Calculations on CoRh3Ga2 (space group #123) with r2SCAN yield a cohesive energy of 4.93 eV atom⁻¹, a DOS(EF) of 0.52 per eV per atom, a Sommerfeld parameter γ from the bare DOS at EF of 7.32 mJ/(mol K²) and a ρ of 10.56 g/cm³.

Calculations on PuBrF (space group P4/nmm) with r2SCAN yield a cohesive energy of 4.63 eV atom⁻¹, a DOS(EF) of 0.69 per eV per atom, a Sommerfeld parameter γ from the bare DOS at EF of 4.89 mJ/(mol K²), a ρ of 8.95 g/cm³ and a formation energy per atom including spin-orbit coupling of -2.696 eV atom⁻¹.

Calculations on MgIn4 (space group #123) with r2SCAN yield a cohesive energy of 2.31 eV atom⁻¹, a DOS(EF) of 0.38 per eV per atom, a Sommerfeld parameter γ from the bare DOS at EF of 4.50 mJ/(mol K²) and a ρ of 6.50 g/cm³.

Calculations on NiIn4 (space group #229) with r2SCAN yield a cohesive energy of 2.92 eV atom⁻¹, a DOS(EF) of 0.54 per eV per atom, a Sommerfeld parameter γ from the bare DOS at EF of 6.35 mJ/(mol K²) and a ρ of 7.53 g/cm³.

Calculations on La3Sn (space group #221) with r2SCAN yield a cohesive energy of 4.32 eV atom⁻¹, a DOS(EF) of 1.25 per eV per atom, a Sommerfeld parameter γ from the bare DOS at EF of 11.76 mJ/(mol K²), a ρ of 6.92 g/cm³ and a formation energy per atom including spin-orbit coupling of -0.555 eV atom⁻¹.

Calculations on In6Ga2Sn (space group #12) with r2SCAN yield a cohesive energy of 2.51 eV atom⁻¹, a DOS(EF) of 0.46 per eV per atom, a Sommerfeld parameter γ from the bare DOS at EF of 9.72 mJ/(mol K²), a ρ of 6.93 g/cm³ and a formation energy per atom including spin-orbit coupling of 0.079 eV atom⁻¹.

Calculations on Bi2Te (space group P-3m1) with r2SCAN+rVV10 yield a cohesive energy of 2.68 eV atom⁻¹, a DOS(EF) of 0.04 per eV per atom, a Sommerfeld parameter γ from the bare DOS at EF of 0.30 mJ/(mol K²), a ρ of 8.63 g/cm³ and a formation energy per atom including spin-orbit coupling of -0.119 eV atom⁻¹.

Calculations on Yb2Fe12P7 (space group P-6) with r2SCAN yield a cohesive energy of 4.52 eV atom⁻¹, a DOS(EF) of 0.58 per eV per atom, a Sommerfeld parameter γ from the bare DOS at EF of 28.8 mJ/(mol K²), a ρ of 7.56 g/cm³ and a formation energy per atom including spin-orbit coupling of -0.542 eV atom⁻¹.

Calculations on Mn2ZnGa (space group #123) with r2SCAN yield a cohesive energy of 2.84 eV atom⁻¹, a DOS(EF) of 0.42 per eV per atom, a Sommerfeld parameter γ from the bare DOS at EF of 3.96 mJ/(mol K²) and a ρ of 7.14 g/cm³.

With r2SCAN, we obtain for Ta2Mn3Fe (space group P63/mmc) a cohesive energy of 5.13 eV atom⁻¹, a DOS(EF) of 0.72 per eV per atom, a Sommerfeld parameter γ from the bare DOS at EF of 10.20 mJ/(mol K²), a ρ of 11.87 g/cm³ and a formation energy per atom including spin-orbit coupling of -0.088 eV atom⁻¹.

With r2SCAN, we obtain for Ce2MgGe2 (space group P4/mbm) a cohesive energy of 4.27 eV atom⁻¹, a DOS(EF) of 0.62 per eV per atom, a Sommerfeld parameter γ from the bare DOS at EF of 7.30 mJ/(mol K²) and a ρ of 5.99 g/cm³.

Calculations on Hf2MnIr (space group Fm-3m) with r2SCAN yield a cohesive energy of 6.38 eV atom⁻¹, a DOS(EF) of 0.14 per eV per atom, a Sommerfeld parameter γ from the bare DOS at EF of 1.32 mJ/(mol K²), a ρ of 15.22 g/cm³ and a formation energy per atom including spin-orbit coupling of -0.629 eV atom⁻¹.